* Au$_{2}$Al [P2$_{1}$/m]: N12 unit cell volume 100.8 Å³, number of atoms in the cell 6
* Hf3Bi [I4/mmm]: r²SCAN unit cell volume 180.9 Å³, number of atoms in the cell 8